First-principles data

At the r2SCAN level, monoclinic CaPd3P2 in C2/m, no. 12 shows a ρλ along the worst axis of 39.7 ×10⁻¹⁶ Ω m².
At the r2SCAN with hybrid band edges level, amorphous Sr0.7Si0.3O1.3 on 4H-SiC (remark: a learned potential made the glass) shows a VBO (4H-SiC relative to Sr0.7Si0.3O1.3) of 2.015 eV.
At the r2SCAN level, MoNiB in P21/m shows an imaginary dielectric function ε_2 (interband only) at 3 eV of 20 and an imaginary dielectric function ε_2 (interband only) at 5 eV of 13.
At the r2SCAN level, a (1 1 2) slab of tetragonal AgCuHgSiS4 in I-4, no. 82 (terminated by a half layer of S over 2 S, from the bulk band edges) shows a valence band maximum below the vacuum level of 5.6 eV.
At the r2SCAN level, BaIrSi in Cmce (remark: metallic, and in good metals electrons carry most of the heat) shows a Pugh ratio (K/G) of 3.09, a longitudinal sound velocity of 3.85 km/s, a transverse sound velocity of 1.83 km/s, a v_m of 2.06 km/s, a Debye temperature (Θ_D) of 206 K and a κ_min of 0.47 W/(m K).
According to r2SCAN+rVV10, a hexagonal YSi2(10-10)/As2Se3(010) junction (remark: this method failed a lab check: work of separation) has an interfacial work of separation of 0.37 J m-2.
At the LDA level, CsNaMg2As2 in P4mm shows a Debye characteristic temperature from elastic data of 201.4 K.
According to HSE06, orthorhombic LaRhSe3 in Pnma, no. 62 has a calculated E_g^dir of 0.71 eV.
According to r2SCAN, hexagonal SrCaGa2Si2 in P63/mmc, no. 194 has a (1/ρ)(dρ/dT) at 300 K of 0.35 % per K, an electrical resistivity at 77 K of 23 uOhm cm, an electrical resistivity ρ at 300 K of a 8 nm wire oriented along the most favourable of the three axes of 130 uOhm cm, a current-weighted electron mean free path at 300 K of 2.4 nm, a Drude scattering time τ at 300 K of 4.4 fs and an electronic contribution to the thermal conductivity at 300 K (Wiedemann–Franz law) of 6.4 W/(m K).
According to r2SCAN, orthorhombic CaIrSi in Pnma, no. 62 has a N(E_F) with SOC of 0.41 per eV per atom and a cohesive energy per atom with spin-orbit coupling (SOC) of 5.21 eV/atom.
At the r2SCAN level, a (1 0 1) slab of tetragonal Ti3InAl2 in P4/mmm, no. 123 (8.4-Å-thick slab) shows a density of states within about 0.2 eV of the Fermi energy of 0.991 states/eV per atom.
At the HSE06 level, orthorhombic Fe8RhS8 in Fmmm, no. 69 shows a calculated electronic band gap of 0.3 eV.
According to r2SCAN+U, triclinic SrCo2(PO4)2 in P-1, no. 2 has an effective mass of holes in a direction inclined at 8° to [1−10] of 27 m₀.
At the r2SCAN+U+rVV10 level, Na4LiVI8 in Cmmm shows an absolute value of the spin moment μ_S at the V site (SOC included) of 2.06 Bohr magnetons.
According to r2SCAN, Sr2Pd3ZnAl4 in P-4m2 has a cell parameter a of 4.408 angstrom, a length of lattice vector c of 10.40 angstrom, a ρ_calc of 5.486 g cm⁻³, a ⟨d_NN⟩ of 2.722 angstrom and a mean nearest-neighbour (NN) distance of aluminum for a coordination number of 4 of 2.563 angstrom.
At the r2SCAN level, BaYbSi4N7 in P63mc (at 600 K) shows a phononic part of the thermal conductivity of 5.7 W/(m K), a lattice thermal conductivity κ_l in the absence of isotopic disorder of 5.8 W/(m K), a lattice thermal conductivity including grain-boundary scattering (100 nm grains) of 3.7 W/(m K), a lattice component of thermal diffusivity of 1.9 mm²/s, a volumetric heat capacity at constant volume of 3.03 MJ/(m³ K) and an anharmonic phonon line width in % of frequency (heat-capacity-weighted average) of 1.5.
At the r2SCAN level, a (0001) slab of rhombohedral Co2Se3 in R-3c, no. 167 (7.7-Å-thick slab) shows a surface formation energy of 0.2 J m-2.
According to r2SCAN+rVV10, the (311) surface of Rb2CdPb in Cmcm (remark: perhaps lowered by a distortion) has a surface formation energy of 0.4 J m-2.
According to r2SCAN+U+rVV10, monoclinic RbCaCoCl5 in C2/c, no. 15 has a volume of 29 A^3/atom.
At the r2SCAN level, tetragonal Sc2HfIr3 in P4/mmm, no. 123 shows a scandium electric field gradient (V_zz) of -1.03 ×10²¹ V/m², a η of the EFG at Sc of 0.00, a magnitude of the Sc quadrupole coupling constant of 5.47 MHz, a highest ν_NQR(Sc) of 1.17 MHz and a η of the EFG at Hf of 0.00.
According to r2SCAN, monoclinic PtAu(SO4)2 in C2/m, no. 12 has a Neel temperature of 22 K, a magnetic transition temperature (MFA) of 38 K, a Curie–Weiss temperature of -45 K, a bandwidth of spin-wave excitations of 22 meV, a spin-wave velocity along the fastest direction of 14 km/s and a minimum spin-wave velocity of 4.8 km/s.
According to r2SCAN, monoclinic TiVC in Cm, no. 8 has a density of states within about 0.2 eV of the Fermi energy of 0.783 states/eV per atom.
According to r2SCAN+rVV10, Rb2Ag2NpTe4 in C2/m has an energy separation to the next valence band of the same spin of 0.36 eV.
According to r2SCAN shifted to the HSE06 gap, AgAlGeO4 in I-4 has an E_onset (direct absorption, α = 1/μm) of 4.19 eV, a calculated E_onset − E_g of 0.72 eV, an E_onset (direct absorption, α = 10/μm) of 6.08 eV, an α_direct at λ = 589 nm of 0.00 per μm and a limiting efficiency of a 0.5-micrometre-thick solar cell based on the direct absorption spectrum of 0.0 %.